DFT results

According to r²SCAN, Li5Cu3O6 [P1] has a minimum Cu–O interatomic distance of 1.83 Å and a minimum Li–O interatomic distance of 1.87 Å.
According to r²SCAN+rVV10, Tl<sub>2</sub>Sb<sub>4</sub>S [R-3m, rhombohedral] has a bulk modulus K of 30 GPa.